1. Sc6Ru5Al in #71: DFT-r2SCAN interband contribution to ε_2 at 0.5 eV 95, interband contribution to ε_2 at 0.75 eV 66, interband contribution to ε_2 at 1 eV 39, interband contribution to ε_2 at 1.25 eV 22, interband contribution to ε_2 at 1.5 eV 14, interband contribution to ε_2 at 2 eV 14
2. NaAg5Cl8 in #82: r2SCAN+rVV10 interband contribution to ε_2 at 0.5 eV 12, interband contribution to ε_2 at 0.75 eV 6.2, interband contribution to ε_2 at 1 eV 4.6, interband contribution to ε_2 at 1.25 eV 3.4, interband contribution to ε_2 at 1.5 eV 2.5, interband contribution to ε_2 at 2 eV 0.82